DFT results

formula; space group; functional; remark; result
triclinic SnAg₂SrSe₃S; P1, no. 1; r2SCAN+rVV10; -; "unit cell volume 205.7 Å³; number of atoms in the cell 8"
tetragonal K₂N₃Br; P4/mbm, no. 127; revTPSS; -; unit cell volume (12 atoms) 266.4 Å³
monoclinic BaTeO₄; P2₁/c, no. 14; SevenNet-l3i5+D3(BJ) (machine-learned potential); -; unit cell volume (24 atoms) 413.6 Å³
trigonal ZnMgSSe; P3m1, no. 156; WC; -; "unit cell volume 89.74 Å³; number of formula units Z 1; volume per atom 22.44 Å³"
tetragonal Mo-Ni-Al compound MoNi₂Al; P4/mmm, no. 123; MACE-MPA-0 (machine-learned potential); -; "unit cell volume 50.06 Å³; number of formula units Z 1"
monoclinic Mn₃Zn₅O₈ (manganese zinc oxide); Cm, no. 8; PBE+U; -; "unit cell volume 416.3 Å³; number of atoms in the cell 32; volume per atom 13.01 Å³"
Mg2SnSiN4; Aem2; r2SCAN; -; "unit cell volume 391.1 Å³; number of formula units Z 4"
Zn6S4SeTe; P3m1; PBEsol; -; "unit cell volume 252.7 Å³; number of atoms in the cell 12"
monoclinic InSe₂ (indium selenide); C2/m, no. 12; HSE06+D3; -; "unit cell volume 298.6 Å³; number of formula units Z 4"
LiGaTe2; P4/mmm; PET-MAD-S 1.6 (machine-learned potential); -; unit cell volume (Z = 1) 100.6 Å³
TiO2; Pmmn; B3LYP; -; "unit cell volume 77.40 Å³; number of formula units Z 2"
cubic Nb-Mn-Fe-Sn compound NbMnFeSn; F4̄3m, no. 216; HSE06; -; "unit cell volume (16 atoms) 224.5 Å³; volume per atom 14.03 Å³"
triclinic Al₂GeSiSe₆; P1, no. 1; r2SCAN+rVV10; -; "unit cell volume 267.9 Å³; number of formula units Z 1; volume per atom 26.79 Å³"
rhombohedral Li-Mg-Ga compound Li₂MgGa₂; R3̄m, no. 166; PBEsol; -; "unit cell volume (hexagonal axes, 15 atoms) 238.8 Å³; volume per atom 15.92 Å³"
rhombohedral Cd₄PbSSe₄; R3m, no. 160; r2SCAN; -; "unit cell volume (hexagonal axes) 709.0 Å³; number of atoms in the cell 30; volume per atom 23.63 Å³"
trigonal Ga₂RuO₆ (gallium ruthenium oxide); P321, no. 150; r2SCAN; -; "unit cell volume 271.6 Å³; number of atoms in the cell 27"
tetragonal LaCoAs₂ (lanthanum cobalt arsenide); P4/nmm, no. 129; r2SCAN; doubtful; "unit cell volume 162.9 Å³; number of atoms in the cell 8"
zinc blende GaAs; -; r2SCAN; -; unit cell volume (8 atoms) 182.0 Å³
orthorhombic Cd₂RbCsSbAs; Imm2, no. 44; r2SCAN; -; "unit cell volume 808.3 Å³; number of formula units Z 4; volume per atom 33.68 Å³"
tetragonal Y-Hf-Ru-Ag compound YHfRuAg; P4mm, no. 99; LDA; -; unit cell volume (Z = 1) 75.40 Å³
monoclinic La₃Pt₄Ge₂ (lanthanum platinum germanide); C2/m, no. 12; MACE-MPA-0 (machine-learned potential); -; unit cell volume (18 atoms) 412.3 Å³
cubic Ag-Hg compound AgHg; P2₁3, no. 198; PBE; -; "unit cell volume 168.7 Å³; number of atoms in the cell 8"
orthorhombic ZnCoNiO₄ (zinc cobalt nickel oxide); Imma, no. 74; PBE; -; unit cell volume (Z = 4) 277.5 Å³
CeSH; P63/mmc; LDA; -; "unit cell volume 92.92 Å³; number of atoms in the cell 6"